Boltzmann equation in r2SCAN+rVV10 run on monoclinic Ge2OsTe2 (P2_1/c), temperature: 300 finished: average lattice thermal conductivity at room temperature (r2SCAN+rVV10) = 10.5 W/(m·K), lattice thermal conductivity along the least conductive direction at room temperature (BTE, r2SCAN) = 9.82 W/(m·K), anisotropy factor κ_lat(max)/κ_lat(min) at room temperature from the BTE with the r2SCAN meta-GGA = 1.12, mean phonon Γ/ω at room temperature (r2SCAN BTE) = 0.40 %, proportion of κL due to wave-like phonon tunnelling at room temperature (Boltzmann equation, r2SCAN) = 1.00 %